With r²SCAN+rVV10, we obtain for monoclinic SbTe2 (C2/m, No. 12) a ρ_calc of 5.89 g/cm^3, a signed distance to the hull of all other phases (positive above) of 42 meV per atom and a cohesive energy of 2.67 eV/atom. Calculations on monoclinic Co3Ni4Pt2 (C2/m, No. 12) with r²SCAN + SOC yield a MAE density of 1.20 MJ/m³, a magnetic anisotropy ΔE of 0.11 meV per magnetic atom, an anisotropy field of 2.9 T, a magnetic hardness parameter κ of 1.17, a theoretical maximum energy product of 219 kJ/m³ and a magnetization due to electron spin of 1.05 T.